First-principles data

Crystal; Symmetry; Functional; Remark; Result
YCoRu₂Ga₄; R3̄m, #166; DFT-r2SCAN; -; "Drude plasma frequency 3.38 eV; square root of the mean-square Fermi velocity 3.77 ×10⁵ m/s; product of electrical resistivity ρ and carrier mean free path λ 18.6 ×10⁻¹⁶ Ω m²; lowest plasma frequency ω_p 1.70 eV; maximum Drude plasma frequency 3.96 eV; resistivity–mean free path product along the best axis 14.3 ×10⁻¹⁶ Ω m²"
CaAl₂(NH₂)₈; Pc, #7; r2SCAN + spin-orbit coupling; -; "magnitude of the valence-band spin splitting 0.00 meV; spin-splitting energy ΔE (CB) 0.00 meV"
Ce₂CdN₂Te₂; P4₂/nmc, #137; r2SCAN shifted to the HSE06 gap + spin-orbit coupling; -; "theoretical offset of the absorption onset above the band gap 0.06 eV; direct optical absorption onset E_onset at 10 μm⁻¹ 1.57 eV; direct absorption coefficient at 589 nm 20 per μm; photovoltaic efficiency limit of a 0.5 μm film from direct optical transitions 30.5 %"
Rb₂Co₃Ni₆In₆Sn₅; R3̄m, #166; r2SCAN+rVV10; the magnetic order is undecided; net magnetization 0.2 μB/atom